First-principles data

Formula; Space group; Functional; Result; experimental value
AcCuPb; P63/mmc, #194; r2SCAN; "density 9.77 g/cm³; cohesive energy 3.91 eV/atom; states at Fermi level 0.13 per eV per atom"; -
RbZn2Sb2; I4/mmm, #139; r2SCAN; "density 5.27 g/cm³; energy above competing phases -3 meV/atom; cohesive energy 2.10 eV/atom; states at Fermi level 0.21 per eV per atom"; -
lambda-Ta2O5; Pbam; r2SCAN; "density 8.51 g/cm³; energy above competing phases 22 meV/atom; cohesive energy 7.37 eV/atom"; "Ta2O5 (phase not stated): density 8.2 g/cm³ (given as specific gravity); Ta2O5 (rhombic): cohesive energy 7.1745 eV per atom (0 K)"
beta-GeTe; -; r²SCAN+rVV10; "density 6.33 g/cm³; cohesive energy 3.30 eV/atom"; "density 6.14 g/cm³ (halite); GeTe (R3m): cohesive energy 589 kJ/mol, or 3.05 eV per atom (heats of formation)"
Nb2PI2; P-3m1, #164; PBE; "density 5.71 g/cm³; energy above competing phases 173 meV/atom; cohesive energy 4.58 eV/atom; states at Fermi level 0.94 per eV per atom"; -
LiNb2N4; Pmm2, #25; r2SCAN; "density 4.43 g/cm³; cohesive energy 5.53 eV/atom; states at Fermi level 0.145 per eV per atom"; -
TiFeCo4Si2; I41/amd, #141; r2SCAN; "density 7.25 g/cm³; energy above competing phases 24 meV/atom; cohesive energy 5.23 eV/atom; states at Fermi level 0.28 per eV per atom"; -
Ga2Te5; I4/m; r2SCAN; "density 5.62 g/cm³; energy above competing phases -10 meV/atom; cohesive energy 2.73 eV/atom"; density 5.85 g/cm³ (tetragonal, single crystal, directly measured density)
Li6TeO6; R-3, #148; PBE; "density 3.33 g/cm³; energy above competing phases 58 meV/atom; cohesive energy 4.11 eV/atom"; -
LaRhBi; Pnma, #62; r2SCAN; "density 10.09 g/cm³; cohesive energy 4.75 eV/atom; states at Fermi level 0.88 per eV per atom"; -
LiCa4; R-3m, #166; r²SCAN+rVV10; "density 1.41 g/cm³; cohesive energy 2.05 eV/atom"; -
CsFeMo2O8; P-3m1; r²SCAN+U; "density 3.71 g/cm³; energy above competing phases -11 meV/atom"; -